Calculated properties

We ran r²SCAN on TcNi6Ga (P4/mmm, no. 123) and found that its site magnetic moment (max.) is 0.95 Bohr magnetons, its μ_0M_s is 0.27 T, its absolute spin polarisation at the Fermi level is 40 % and its energy of the lowest non-ferromagnetic order relative to the ferromagnetic state is 23 meV per magnetic atom.

We ran r²SCAN on Ca2Pd2In (C2/c) and found that its formation enthalpy is -0.8 eV per atom.

We ran r2SCAN+rVV10 on InTi3Se6 (P-3m1, no. 164) and found that its average QTAIM charge of In is 0.43 e, its average QTAIM charge of Ti is 1.69 e and its average QTAIM charge of Se is -0.92 e.

We ran r2SCAN+U on FrRa2Cr2F11 (I4/mmm, no. 139) and found that its energy above hull (E_hull) is 0.0 meV per atom, its ρ is 5.61 g/cm³ and its formation enthalpy with spin-orbit coupling is -3.516 eV per atom.

When amorphous Al-Hf-La-Si-O (cation ratio Al:Hf:La:Si = 50:25:20:5) is calculated with r2SCAN+rVV10 (remark: a learned potential made the glass), the mass density is 5.508 g/cm³, the E is 118.175 GPa, the ⟨CN_cation⟩ is 5.440, the mean bond length ⟨d⟩ is 2.071 Å and the energy of formation from the elements is -3.448 eV per atom.

We ran r2SCAN+rVV10 on KSeBr3 (P21/m) and found that its effective mass of holes at 17° to the ab-plane normal is 2.1 m0, its hole effective mass along [010] is 4.1 m0 and its hole effective mass mh* at 17° from [100] is 6.1 m0.

We ran r2SCAN+rVV10 with HSE06 band edges on the H vacancy in C4H5AgN2 (P2_1/c, no. 14) (4e (0.16, 0.48, 0.11)) and found that its no. of unpaired electrons for defect charge +1 is 0.00, its no. of unpaired electrons for defect charge 0 is 1 and its no. of unpaired electrons for defect charge -1 is 0.00.

We ran MS2 on RbAg2SbS4 (P3_221, no. 154) and found that its formation enthalpy is -0.4 eV per atom.